Computed values

Crystal & Symmetry & Method & Binding energy of a hydrogen-like donor [meV] & Orbital radius of a hydrogen-like donor [Å] & Static permittivity that screens a point charge \\
\hline
K3BaSrBi3S8 & R-3m & r2SCAN+rVV10 & 3.4 & 41.1 & 57.3 \\
NaHg2InS4 & #121 & DFT-r2SCAN & 11.6 & 44.4 & 13.9 \\